Computed values

1. orthorhombic AgCu₅Pt₂La₄ in Fmm2, #42: BEEF-vdW volume of the conventional unit cell (Z = 4) 1082 Å³
2. tetragonal PdCoSe₂ in P4₂/mmc, #131: PBEsol volume of the conventional unit cell 159.7 Å³, number of atoms in the cell 8
3. monoclinic PbSiSn₂ in Cm, #8: PBEsol volume of the conventional unit cell 513.2 Å³, number of atoms in the cell 16
4. tetragonal SnAl₂ZnAs₄ in I4̄2m, #121: vdW-DF3-opt1 volume of the conventional unit cell 381.2 Å³, number of formula units Z 2
5. Ag8Li in P-3m1: SevenNet-l3i5 (machine-learned potential) volume of the conventional unit cell (Z = 1) 160.3 Å³, volume per atom 17.81 Å³
6. orthorhombic HfZn₂GeO₆ in Pna2₁, #33: r2SCAN volume of the conventional unit cell 442.4 Å³, number of atoms in the cell 40, volume per atom 11.06 Å³
7. orthorhombic Nb₂Ti₂HfC₂N₃ in Imm2, #44: PET-OMat-S (machine-learned potential) volume of the conventional unit cell 217.7 Å³, number of formula units Z 2
8. CdZn2O3 in Cm: PBEsol volume of the conventional unit cell 316.3 Å³, number of atoms in the cell 24